rev-vdW-DF2 gives H2FeO2 in C2/m (remark: not the ground state) a volume of the conventional unit cell of 81.75 Å³ and a number of atoms in the cell of 10.
hybrid DFT (HSE06) gives La₃Si₂N₃O₄ in I4̄m2 a unit cell volume of 281.8 Å³, a number of formula units Z of 2 and a volume per atom of 11.74 Å³.